Simulation summary

Al12RhY4 (Im-3m) was studied in DFT-r2SCAN, where its interband imaginary permittivity ε″ at 3 eV equals 16 and its interband imaginary permittivity ε″ at 5 eV equals 9.2.

Ru12Zr2Si7 (P-6) was studied in DFT-r2SCAN, where its interband imaginary permittivity ε″ at 3 eV equals 18 and its interband imaginary permittivity ε″ at 5 eV equals 9.8.

Rh2TiAl (Fm-3m) was studied in DFT-r2SCAN, where its interband imaginary permittivity ε″ at 0.5 eV equals 24, its interband imaginary permittivity ε″ at 0.75 eV equals 46, its interband imaginary permittivity ε″ at 1 eV equals 24, its interband imaginary permittivity ε″ at 1.25 eV equals 6.1, its interband imaginary permittivity ε″ at 1.5 eV equals 6.6 and its interband imaginary permittivity ε″ at 2 eV equals 18.

YZr5N4 (C2/m) was studied in DFT-r2SCAN, where its interband imaginary permittivity ε″ at 0.5 eV equals 35, its interband imaginary permittivity ε″ at 0.75 eV equals 27, its interband imaginary permittivity ε″ at 1 eV equals 26, its interband imaginary permittivity ε″ at 1.25 eV equals 23, its interband imaginary permittivity ε″ at 1.5 eV equals 22 and its interband imaginary permittivity ε″ at 2 eV equals 18.